orthorhombic CaCuNiO4 [No. 62], (201)-oriented surface; r²SCAN; work function Φ: 6.1 eV
orthorhombic Ag2GaInSr [No. 44], (010)-oriented surface, d_slab = 4.5 Å; r2SCAN+SOC; work function Φ: 3.6 eV
Y2RhAg [Fm-3m], (331) surface; PBEsol; work function Φ: 3.3 eV
orthorhombic MnNb7S16 [No. 51], (100)-oriented surface; r2SCAN+rVV10; work function Φ: 6.0 eV